We ran EV93 on the SbAlTe3 (010) surface in P21/m, no. 11 (film thickness 6.1 Å) and found that its surface electron affinity (EA) is 3.96 eV.
We ran r²SCAN on MgAg2Sn in P4/mmm, no. 123 and found that its electric field gradient (EFG) V_zz at magnesium nuclei is 0.31 ×10²¹ V/m², its η_Q(Mg) is 0.00, its absolute value of eQV_zz/h at the magnesium nucleus is 1.48 MHz, its Mg NQR frequency ν_NQR (highest line) is 0.444 MHz, its electric field gradient (EFG) V_zz at silver nuclei is -5.54 ×10²¹ V/m² and its η_Q(Ag) is 0.00.
We ran a learned potential on amorphous Te51As36Ge13 and found that its dens. is 5.190 g cm⁻³, its number density is 30.798 atoms/nm³ and its ⟨r⟩ is 2.700.
When BaSrMgB2S6 in Cm is calculated with r²SCAN (remark: without LO-TO splitting), the highest Γ-point phonon frequency is 861 cm^-1.
We ran r²SCAN on the K2Cu(CO3)2 (010) surface in Fdd2, no. 43 (outermost layer O, subsurface O, half a plane of C and KO) and found that its filled surface-state level above E_v is 0.34 eV and its direction-averaged surface stress (tensile positive) is 0.2 N/m.
We ran r2SCAN+rVV10 on hexagonal C (0001) on PtSi (101) and found that its work of separation per unit area is 0.46 J/m^2, its shortest distance across the interface is 3.36 angstrom and its work function of C minus that of PtSi is -1.13 eV.
When YRhH6 in R-3m, no. 166 is calculated with r²SCAN, the electron band mass is 0.55 mₑ.
When Ba2MgZn3Ga4 in P-4m2 is calculated with r²SCAN, the minimum Zn–Ga interatomic distance is 2.65 angstrom, the minimum Mg–Ga interatomic distance is 2.73 angstrom and the minimum Ba–Zn interatomic distance is 3.46 angstrom.
When Co5Ir in C2/m, no. 12 is calculated with r²SCAN, the DOS(E_F) is 0.72 per eV per atom.
We ran r2SCAN+rVV10 on Mn2TaTe6 in C2/m and found that its absolute value of eQV_zz/h at the tantalum nucleus is 1396 MHz and its Ta NQR frequency ν_NQR (highest line) is 293 MHz.
When Y2BiIrO8 in Cmmm, no. 65 (at 300 kelvin) is calculated with r²SCAN, the a-axis lattice thermal conductivity of a single 100 nm grain is 7.3 W/(m·K), the intragrain lattice thermal conductivity along b for a grain size of 100 nm is 6.0 W/(m·K) and the c-axis lattice thermal conductivity of a single 100 nm grain is 12 W/(m·K).
We ran r²SCAN on the Zn-vacancy pair (Zn(Ga)–V(Sb)) in zinc-blende gallium(III) antimonide and found that its metastable charge-state transition level (2+/+) referenced to the VBM is 0.01 eV and its metastable acceptor ionization energy (0/-) is 0.41 eV.